WOCl₄ [I4, no. 79], n-type carriers by r2SCAN + spin-orbit coupling → Seebeck coefficient at 900 K and a carrier concentration of 1e+18 cm⁻³ -763 μV K⁻¹, Seebeck coefficient at 900 K and a carrier concentration of 1e+19 cm⁻³ -565 μV K⁻¹, Seebeck coefficient at 900 K and a carrier concentration of 1e+20 cm⁻³ -367 μV K⁻¹, Seebeck coefficient at 900 K and a carrier concentration of 1e+21 cm⁻³ -173 μV K⁻¹
CdZnGe2P4 [I-4], electrons by r2SCAN + spin-orbit coupling → Seebeck coefficient at 900 K and a carrier concentration of 1e+18 cm⁻³ -612 μV K⁻¹, Seebeck coefficient at 900 K and a carrier concentration of 1e+19 cm⁻³ -417 μV K⁻¹, Seebeck coefficient at 900 K and a carrier concentration of 1e+20 cm⁻³ -243 μV K⁻¹, Seebeck coefficient at 900 K and a carrier concentration of 1e+21 cm⁻³ -129 μV K⁻¹
AgAsO3 [C2/m], holes by r2SCAN + spin-orbit coupling (remark: The undoped crystal's own electrons and holes change the coefficient by 10 μV/K or more up to 10¹⁹ per cm³ at 900 K, and the second set's often at heavier doping and lower temperature too. Those values, of which some even have their sign reversed, hang on the gap, and on giving electrons and holes the same relaxation time. r2SCAN usually makes a gap too narrow. HSE06 gives these bands a gap of 1.97 eV) → Seebeck coefficient at 900 K and a carrier concentration of 1e+18 cm⁻³ -4 μV K⁻¹, Seebeck coefficient at 900 K and a carrier concentration of 1e+19 cm⁻³ 530 μV K⁻¹, Seebeck coefficient at 900 K and a carrier concentration of 1e+20 cm⁻³ 360 μV K⁻¹, Seebeck coefficient at 900 K and a carrier concentration of 1e+21 cm⁻³ 171 μV K⁻¹
TiCaN₂ [Pmmn, no. 59], holes in the valence band by r2SCAN + spin-orbit coupling (remark: The undoped crystal's own electrons and holes change the coefficient by 10 μV/K or more up to 10¹⁸ per cm³ at 900 K, and the second set's often at heavier doping and lower temperature too. Those values hang on the gap, and on giving electrons and holes the same relaxation time. r2SCAN usually makes a gap too narrow. HSE06 gives these bands a gap of 1.84 eV) → Seebeck coefficient at 900 K and a carrier concentration of 1e+18 cm⁻³ 642 μV K⁻¹, Seebeck coefficient at 900 K and a carrier concentration of 1e+19 cm⁻³ 475 μV K⁻¹, Seebeck coefficient at 900 K and a carrier concentration of 1e+20 cm⁻³ 285 μV K⁻¹, Seebeck coefficient at 900 K and a carrier concentration of 1e+21 cm⁻³ 132 μV K⁻¹
ordered Ag₂Te₀.₇₅Se₀.₂₅ [P1, no. 1], n-type carriers by HSE06 + spin-orbit coupling → Seebeck coefficient at 900 K and a carrier concentration of 1e+18 cm⁻³ -252 μV K⁻¹, Seebeck coefficient at 900 K and a carrier concentration of 1e+19 cm⁻³ -238 μV K⁻¹, Seebeck coefficient at 900 K and a carrier concentration of 1e+20 cm⁻³ -94 μV K⁻¹
CaGaSn [P63/mmc], electrons by HSE06 + spin-orbit coupling → Seebeck coefficient at 900 K and a carrier concentration of 1e+18 cm⁻³ -34 μV K⁻¹, Seebeck coefficient at 900 K and a carrier concentration of 1e+19 cm⁻³ -34 μV K⁻¹, Seebeck coefficient at 900 K and a carrier concentration of 1e+20 cm⁻³ -38 μV K⁻¹, Seebeck coefficient at 900 K and a carrier concentration of 1e+21 cm⁻³ -51 μV K⁻¹
cubic perovskite SnSrO₃, holes in the valence band by HSE06 + spin-orbit coupling → Seebeck coefficient at 900 K and a carrier concentration of 1e+18 cm⁻³ 842 μV K⁻¹, Seebeck coefficient at 900 K and a carrier concentration of 1e+19 cm⁻³ 643 μV K⁻¹, Seebeck coefficient at 900 K and a carrier concentration of 1e+20 cm⁻³ 445 μV K⁻¹, Seebeck coefficient at 900 K and a carrier concentration of 1e+21 cm⁻³ 250 μV K⁻¹
BiDyBa₂O₆ [Fm3̄m, no. 225], n-type carriers by r2SCAN + spin-orbit coupling → Seebeck coefficient at 900 K and a carrier concentration of 1e+18 cm⁻³ -652 μV K⁻¹, Seebeck coefficient at 900 K and a carrier concentration of 1e+19 cm⁻³ -454 μV K⁻¹, Seebeck coefficient at 900 K and a carrier concentration of 1e+20 cm⁻³ -261 μV K⁻¹, Seebeck coefficient at 900 K and a carrier concentration of 1e+21 cm⁻³ -98 μV K⁻¹
MgSb4Se7 [C2/m], holes by r2SCAN + spin-orbit coupling (remark: The undoped crystal's own electrons and holes change the coefficient by 10 μV/K or more up to 10¹⁸ per cm³ at 600 K and up to 10¹⁹ at 900 K, and the second set's often at heavier doping and lower temperature too. Those values, of which some even have their sign reversed, hang on the gap, and on giving electrons and holes the same relaxation time. r2SCAN usually makes a gap too narrow. HSE06 gives these bands a gap of 0.57 eV) → Seebeck coefficient at 900 K and a carrier concentration of 1e+18 cm⁻³ -108 μV K⁻¹, Seebeck coefficient at 900 K and a carrier concentration of 1e+19 cm⁻³ 184 μV K⁻¹, Seebeck coefficient at 900 K and a carrier concentration of 1e+20 cm⁻³ 311 μV K⁻¹, Seebeck coefficient at 900 K and a carrier concentration of 1e+21 cm⁻³ 122 μV K⁻¹
Cs3ReO5 [Cmcm], holes by r2SCAN + spin-orbit coupling (remark: The holes are so heavy that they may hop rather than move in bands, which the calculation assumes) → Seebeck coefficient at 900 K and a carrier concentration of 1e+18 cm⁻³ 852 μV K⁻¹, Seebeck coefficient at 900 K and a carrier concentration of 1e+19 cm⁻³ 653 μV K⁻¹, Seebeck coefficient at 900 K and a carrier concentration of 1e+20 cm⁻³ 455 μV K⁻¹, Seebeck coefficient at 900 K and a carrier concentration of 1e+21 cm⁻³ 254 μV K⁻¹
ThSiS [I4/mmm, no. 139], holes in the valence band by HSE06 + spin-orbit coupling → Seebeck coefficient at 900 K and a carrier concentration of 1e+18 cm⁻³ 55 μV K⁻¹, Seebeck coefficient at 900 K and a carrier concentration of 1e+19 cm⁻³ 56 μV K⁻¹, Seebeck coefficient at 900 K and a carrier concentration of 1e+20 cm⁻³ 59 μV K⁻¹
V₂Mg₃O₈ [Cmce, no. 64], holes in the valence band by HSE06 + spin-orbit coupling → Seebeck coefficient at 900 K and a carrier concentration of 1e+18 cm⁻³ 804 μV K⁻¹, Seebeck coefficient at 900 K and a carrier concentration of 1e+19 cm⁻³ 605 μV K⁻¹, Seebeck coefficient at 900 K and a carrier concentration of 1e+20 cm⁻³ 408 μV K⁻¹, Seebeck coefficient at 900 K and a carrier concentration of 1e+21 cm⁻³ 215 μV K⁻¹
LiPF₆ [R3̄, no. 148], holes in the valence band by HSE06 + spin-orbit coupling (remark: The holes are so heavy that they may hop rather than move in bands, which the calculation assumes) → Seebeck coefficient at 900 K and a carrier concentration of 1e+18 cm⁻³ 956 μV K⁻¹, Seebeck coefficient at 900 K and a carrier concentration of 1e+19 cm⁻³ 758 μV K⁻¹, Seebeck coefficient at 900 K and a carrier concentration of 1e+20 cm⁻³ 560 μV K⁻¹, Seebeck coefficient at 900 K and a carrier concentration of 1e+21 cm⁻³ 360 μV K⁻¹
Li3AlH6 [R-3], electrons by HSE06 + spin-orbit coupling → Seebeck coefficient at 900 K and a carrier concentration of 1e+18 cm⁻³ -783 μV K⁻¹, Seebeck coefficient at 900 K and a carrier concentration of 1e+19 cm⁻³ -585 μV K⁻¹, Seebeck coefficient at 900 K and a carrier concentration of 1e+20 cm⁻³ -387 μV K⁻¹, Seebeck coefficient at 900 K and a carrier concentration of 1e+21 cm⁻³ -192 μV K⁻¹
NH₄BAsO₄F [Cc, no. 9], n-type carriers by r2SCAN + spin-orbit coupling → Seebeck coefficient at 900 K and a carrier concentration of 1e+18 cm⁻³ -583 μV K⁻¹, Seebeck coefficient at 900 K and a carrier concentration of 1e+19 cm⁻³ -385 μV K⁻¹, Seebeck coefficient at 900 K and a carrier concentration of 1e+20 cm⁻³ -196 μV K⁻¹, Seebeck coefficient at 900 K and a carrier concentration of 1e+21 cm⁻³ -59 μV K⁻¹
SnZn₂SiN₄ [Pmn2₁, no. 31], n-type carriers by HSE06 + spin-orbit coupling → Seebeck coefficient at 900 K and a carrier concentration of 1e+18 cm⁻³ -461 μV K⁻¹, Seebeck coefficient at 900 K and a carrier concentration of 1e+19 cm⁻³ -267 μV K⁻¹, Seebeck coefficient at 900 K and a carrier concentration of 1e+20 cm⁻³ -105 μV K⁻¹